DFT results

crystal	space group	system	functional	E − E_rocksalt [meV atom⁻¹]
NaCl-type mercury selenide	-	starting from the I4/mmm structure	RPA@r²SCAN	-0.30
BiTe	P4/mmm	-	RPA@r²SCAN	-10.12